Formula; Space group; Functional; Result
rhombohedral Sc₂ZnGeO₆; R3, #146; SevenNet-l3i5 (machine-learned potential); "cell volume V (hexagonal axes) 348.0 Å³; number of formula units Z 3"
tetragonal BaZrO₂; P4/mmm, #123; r2SCAN meta-GGA; "cell volume V 70.60 Å³; number of formula units Z 1"
tetragonal SrCa₃Li₂; P4mm, #99; OFR2; "cell volume V 218.2 Å³; number of formula units Z 1"
SrCaCdAsSb; Cmc21; SOGGA; cell volume V (Z = 4) 563.1 Å³
LaAcRh4; F-43m; r2SCAN meta-GGA; cell volume V (Z = 4) 461.0 Å³
Cd3MgTe4; P-4m2; DFT (PBEsol); "cell volume V 272.0 Å³; number of formula units Z 1"
TaPdAg; P4/nmm; r2SCAN meta-GGA; "cell volume V 100.2 Å³; number of atoms in the cell 6"
Hf2ZrSSe5; Cm; r²SCAN+D3(BJ); "cell volume V 448.5 Å³; number of formula units Z 2"